{"formula": "interface between iridium(001) and tungsten trioxide (001)", "xc": "r2SCAN+rVV10 with HSE06 band edges", "n-type Schottky barrier [eV]": 0.351}
{"formula": "FeAl3Si2(110) (Pbcn)/disilicon dinitride oxide (010) (Cmc21) Schottky contact", "xc": "r2SCAN+rVV10 with HSE06 band edges", "remark": "this method failed a lab check: a barrier's change between two metals on one substrate", "n-type Schottky barrier [eV]": 4.04, "p-type Schottky barrier [eV]": 2.61}
{"formula": "S substituting for P at the TiN(001)/InP(001) interface", "case": "at a coverage of 1.43 × 10¹⁴ atoms cm⁻²", "xc": "r2SCAN", "remark": "the Fermi level reaches a band edge; an idealized interface; this method failed its lab check on Si and Ge", "n-type SBH [eV]": 0.23, "Φ_Bp [eV]": 0.80}
{"formula": "V(110) on AlF3(10−10) (rhombohedral trifluoride structure)", "xc": "r2SCAN+rVV10 with HSE06 band edges", "remark": "the interface didn't stay intact", "n-type Schottky barrier [eV]": 3.18}
{"formula": "VPt2/gallium antimonide (110)", "xc": "r2SCAN with HSE06 band edges", "remark": "this method failed its lab check", "n-type Schottky barrier [eV]": 0.51, "p-type Schottky barrier [eV]": 0.02}
{"formula": "interface between cobalt(0001) and calcium oxide (001)", "xc": "r2SCAN+rVV10 with HSE06 band edges", "n-type Schottky barrier [eV]": 2.60}
{"formula": "amorphous Zr0.6Si0.4O2 on 4H-SiC", "xc": "r2SCAN with hybrid band edges", "remark": "a learned potential made the glass; this method failed a lab check: barrier for electrons", "electron tunneling barrier [eV]": 1.02}
{"formula": "Ni2B on AlGaN2(10-10)", "xc": "r2SCAN with HSE06 band edges", "remark": "this method failed its lab check", "n-type Schottky barrier [eV]": 1.94, "p-type Schottky barrier [eV]": 2.25}
{"formula": "VNi3 on Si(001)", "xc": "r2SCAN with HSE06 band edges", "remark": "this method failed its lab check", "n-type Schottky barrier [eV]": 0.60, "p-type Schottky barrier [eV]": 0.52}
{"formula": "Fm-3m ErSb(100) on P-3m1 ZrS2(0001)", "xc": "r2SCAN+rVV10 with HSE06 band edges", "remark": "this method failed a lab check: a barrier's change between two metals on one substrate; 4f levels left out", "n-type Schottky barrier [eV]": 0.22, "p-type Schottky barrier [eV]": 1.45}
{"formula": "ZrOs/β-Ga2O3(001)", "xc": "r2SCAN with HSE06 band edges", "remark": "this method failed its lab check", "n-type Schottky barrier [eV]": -0.16, "p-type Schottky barrier [eV]": 4.35}
{"formula": "Fddd TiSi2(111) on P4/nmm SnO(001)", "xc": "r2SCAN+rVV10 with HSE06 band edges", "remark": "this method failed a lab check: a barrier's change between two metals on one substrate", "n-type Schottky barrier [eV]": -0.16, "p-type Schottky barrier [eV]": 0.41}
{"formula": "a-Si0.8B0.2O1.9 in contact with InGaAs2", "xc": "r2SCAN with hybrid band edges", "remark": "a learned potential made the glass; this method failed its lab check", "electron tunneling barrier [eV]": 4.721, "hole tunneling barrier [eV]": 4.878}
{"formula": "a-SrO in contact with gallium nitride", "xc": "r2SCAN with hybrid band edges", "remark": "a learned potential made the glass; this method failed a lab check: barrier for electrons", "electron tunneling barrier [eV]": 0.857}
{"formula": "YGa2(10-11) (P6/mmm)/arsenic trisulfide (010) (P21/c) Schottky contact", "xc": "r2SCAN+rVV10 with HSE06 band edges", "remark": "this method failed a lab check: a barrier's change between two metals on one substrate", "n-type Schottky barrier [eV]": 1.14, "p-type Schottky barrier [eV]": 1.56}
{"formula": "niobium diantimonide (001) (C2/m)/CaPdF6(01-12) (R-3) Schottky contact", "xc": "r2SCAN+rVV10 with HSE06 band edges", "remark": "this method failed a lab check: a barrier's change between two metals on one substrate", "n-type Schottky barrier [eV]": 1.42, "p-type Schottky barrier [eV]": 3.01}
{"formula": "interface between nickel(001) and hafnium germanate (001)", "xc": "r2SCAN+rVV10 with HSE06 band edges", "n-type Schottky barrier [eV]": 2.07}
{"formula": "interface between nickel(001) and tungsten trioxide (010)", "xc": "r2SCAN+rVV10 with HSE06 band edges", "n-type Schottky barrier [eV]": 0.01}
{"formula": "Zr5Ge3/O-terminated diamond(111)", "xc": "r2SCAN with HSE06 band edges", "remark": "this method failed its lab check", "n-type Schottky barrier [eV]": 3.45, "p-type Schottky barrier [eV]": 1.85}
{"formula": "interface between tungsten(110) and lithium fluoride (001)", "xc": "r2SCAN+rVV10 with HSE06 band edges", "n-type Schottky barrier [eV]": 5.76}
{"formula": "erbium monosilicide/zinc selenide (110)", "xc": "r2SCAN with HSE06 band edges", "remark": "this method failed a lab check: a barrier's change between two contacts on one III–V crystal; this method failed a lab check: a barrier's change between two nitrides or other such compounds on Si or Ge; 4f levels left out", "n-type Schottky barrier [eV]": 0.0734, "p-type Schottky barrier [eV]": 2.22}
{"formula": "Pm-3m ZrRu(110) on P3121 Se(10-10)", "xc": "r2SCAN+rVV10 with HSE06 band edges", "remark": "this method failed a lab check: a barrier's change between two metals on one substrate", "n-type Schottky barrier [eV]": 0.88, "p-type Schottky barrier [eV]": 0.69}
{"formula": "trititanium aluminide (10-10) (P63/mmc)/As2SO6(001) (P21212) Schottky contact", "xc": "r2SCAN+rVV10 with HSE06 band edges", "remark": "this method failed a lab check: a barrier's change between two metals on one substrate", "n-type Schottky barrier [eV]": 3.38, "p-type Schottky barrier [eV]": 2.34}
{"formula": "niobium-tin(100) (Pm-3n)/copper aluminum ditelluride (001) (I-42d) Schottky contact", "xc": "r2SCAN+rVV10 with HSE06 band edges", "remark": "this method failed a lab check: a barrier's change between two metals on one substrate", "n-type Schottky barrier [eV]": 1.44, "p-type Schottky barrier [eV]": 0.668}